Computed values

| compound | space group | method | result |
|---|---|---|---|
| Ni2ZnAl2 | P-3m1, trigonal | DFT (r2SCAN) | cell volume 67.55 Å³; number of atoms in the cell 5 |
| ZrTi2SSe5 | Cm, monoclinic | r2SCAN+D3(BJ) | unit cell volume (18 atoms) 408.8 Å³ |
| Rb2UI4Br2 | C2/m | r2SCAN+U | volume of the conventional unit cell (Z = 2) 779.8 Å³ |
| MgCdGe2N4 | Pc, monoclinic | r2SCAN+rVV10 | conventional cell volume (16 atoms) 197.4 Å³ |
| Ta3NbN4 | C2 | DFT (PBE) | unit-cell volume 174.9 Å³; number of formula units Z 2; volume per atom 10.93 Å³ |
| CuBi2F8 | C2/m, monoclinic | DFT (PBEsol) | unit cell volume 311.2 Å³; number of formula units Z 2; volume per atom 14.14 Å³ |
| CuAgGa4As2Te4 | C222 | optPBE-vdW | volume of the conventional unit cell (24 atoms) 677.9 Å³ |
| SrSe3 | Pca21, orthorhombic | r2SCAN+rVV10 | cell volume 908.2 Å³; number of formula units Z 8 |
| AgSe2NbO7 | Cmcm, orthorhombic | PBE+D3(BJ) | unit cell volume (44 atoms) 618.6 Å³ |
| Sc2GaTe | Cmcm, orthorhombic | DFT (PBEsol) | volume of the unit cell 347.4 Å³; number of atoms in the cell 16 |
| Sr2Hf7O16 | R-3 | DFT (r2SCAN) | volume of the conventional unit cell (hexagonal axes, Z = 3) 939.0 Å³; volume per atom 12.52 Å³ |
| Nb2WCN2 | Imm2 | DFT (PBE) | cell volume (Z = 4) 260.1 Å³ |
| Al3CrO6 | R3, rhombohedral | r2SCANh | unit cell volume (hexagonal axes) 262.2 Å³; number of atoms in the cell 30; volume per atom 8.740 Å³ |
| CaAl2O4 | P21, monoclinic | DFT (r2SCAN) | unit cell volume (28 atoms) 357.3 Å³; volume per atom 12.76 Å³ |
| ScN | P-6m2 | DFT (LDA) | conventional cell volume (2 atoms) 22.16 Å³; volume per atom 11.08 Å³ |
| Al6P2As3Sb | Cm | PET-MAD-S 1.6 (machine-learned potential) | unit-cell volume 555.4 Å³; number of atoms in the cell 24 |
| Pd6CuSe2 | Fmmm | DFT (r2SCAN) | unit cell volume 551.2 Å³; number of atoms in the cell 36 |
| HfZrTiRuN4 | P2/m, monoclinic | DFT (PBEsol) | unit-cell volume (8 atoms) 83.96 Å³ |
| Pb2TeSe | P4/mmm, tetragonal | GFN1-xTB (tight binding) | conventional cell volume 112.9 Å³; number of formula units Z 1 |
| Cs3Rb2C6 | C2221, orthorhombic | r2SCAN+rVV10 | cell volume V (44 atoms) 1825 Å³ |
| Sr3TiTcO7 | I4mm, tetragonal | r2SCAN+U | volume of the conventional unit cell 315.1 Å³; number of atoms in the cell 24 |
| CuC2NH2I | P-1, triclinic | rVV10 | conventional cell volume 211.1 Å³; number of formula units Z 2 |
| Cs2NiVI6 | Fm-3m, cubic | r2SCAN+rVV10 | conventional cell volume 1448 Å³; number of atoms in the cell 40; volume per atom 36.19 Å³ |
| Ca6BiO8 | Fm-3m, cubic | DFT (r2SCAN) | volume of the unit cell (60 atoms) 893.4 Å³; volume per atom 14.89 Å³ |
| SrCaPtAu | C2 | r2SCAN+D3(BJ) | unit cell volume (8 atoms) 202.2 Å³ |
| Co3Pt4Cu | P4/mmm, tetragonal | DFT (PBEsol) | volume of the conventional unit cell (8 atoms) 104.3 Å³; volume per atom 13.04 Å³ |
| CsCuMn3S4 | Ima2, orthorhombic | DFT (PBE) | cell volume V 935.3 Å³; number of formula units Z 4; volume per atom 25.98 Å³ |
| LaBiAl2O6 | I-42m, tetragonal | PBE+D3 | unit-cell volume 219.0 Å³; number of formula units Z 2 |
| Ru3Rh | Pmm2, orthorhombic | BLYP | unit cell volume 58.24 Å³; number of atoms in the cell 4 |
| Ta2WMo2 | I4mm, tetragonal | DFT (r2SCAN) | conventional cell volume 164.8 Å³; number of atoms in the cell 10 |
| W5Mo | C2/m | PET-OMat-S (machine-learned potential) | unit cell volume (12 atoms) 193.3 Å³ |
| ThTcGaH2 | Cmcm | DFT (r2SCAN) | volume of the conventional unit cell (20 atoms) 280.2 Å³ |